Calculated properties

Crystal, Space group, System, Method, Remark, Result
Y3Ru, Cmcm, -, DFT-r2SCAN, -, plasma frequency 2.61 eV; rms Fermi velocity 2.68 ×10⁵ m/s; resistivity times mean free path 20.8 ×10⁻¹⁶ Ω m²; lowest plasma frequency 2.06 eV; highest plasma frequency 3.11 eV; resistivity times mean free path along best axis 14.7 ×10⁻¹⁶ Ω m²
CrYSbO6, P-31c, -, r2SCAN+U, -, field gradient Vzz (Sb) 4.34 ×10²¹ V/m²; field gradient's asymmetry (Sb) 0.00; quadrupole coupling size (Sb) 57.0 MHz; highest NQR line (Sb) 17.1 MHz; field gradient Vzz (O) -6.32 ×10²¹ V/m²; field gradient's asymmetry (O) 0.93
Mn5V3Ti4, Amm2, -, DFT-r2SCAN, -, magnetic moment 0.34 μB/atom
Mn2Tl3Se4, C2/c, -, r2SCAN+rVV10, -, volume 27.9 Å³/atom
Tm2V2O7, Fd-3m, -, r2SCAN+U shifted to the HSE06 gap, 4f levels left out, refractive index at long wavelengths 2.29; electronic permittivity 5.22; refractive index at 589 nm 2.41; onset of direct absorption at 1 per μm 2.73 eV; calculated onset above band gap 0.64 eV; onset of direct absorption at 10 per μm 2.82 eV
FeSn4, P4/mmm, -, DFT-r2SCAN, -, bulk modulus 60 GPa
YAlO3, Pnma, "interstitial Y, in the growth that favours it most", r2SCAN with HSE06 band edges, -, formation energy with Fermi level at valence band top (charge +2) 1.53 eV; formation energy with Fermi level at valence band top (charge +1) 6.74 eV; formation energy with Fermi level at valence band top (charge 0) 13.15 eV; formation energy with Fermi level at valence band top (charge -1) 19.70 eV; formation energy with Fermi level at valence band top (charge -2) 26.51 eV
GaIrMnV, I-4m2, -, DFT-r2SCAN, -, field gradient Vzz (Ga) 1.18 ×10²¹ V/m²; field gradient's asymmetry (Ga) 0.00; quadrupole coupling size (Ga) 4.88 MHz; highest NQR line (Ga) 2.44 MHz
beta-Cu4BaS3, -, -, r2SCAN + SOC, "The undoped crystal's own electrons and holes change the coefficient by 10 μV/K or more up to 10¹⁸ per cm³ at 300 K, up to 10¹⁹ at 600 K and up to 10²⁰ at 900 K, and the second set's often at heavier doping and lower temperature too. Those values, of which some even have their sign reversed, hang on the gap, and on giving electrons and holes the same relaxation time. r2SCAN usually makes a gap too narrow. HSE06 gives these bands a gap of 0.88 eV", undoped Seebeck coefficient with scattering by density of states (300 K) -272 μV/K; undoped Seebeck coefficient with scattering by density of states (600 K) -167 μV/K; undoped Seebeck coefficient with scattering by density of states (900 K) -131 μV/K
ZrTiCu2Si4, P4mm, -, vdW-DF3-opt2, -, calculated band gap 0.00 eV
BNbO4, F-43m, -, DFT-r2SCAN, -, lowest optical phonon at the zone centre (negative if imaginary) -30.41 cm⁻¹; mean electronic relative permittivity 2.697; long-wavelength refractive index (mean over directions) 1.642; birefringence (extraordinary less ordinary index) 0.000
ReTl2Cl5F, I4mm, -, r2SCAN+rVV10, -, mean Bader basin volume (Tl) 29.7 Å³; mean Bader basin volume (Re) 12.7 Å³; mean Bader basin volume (Cl) 26.7 Å³; mean Bader basin volume (F) 17.0 Å³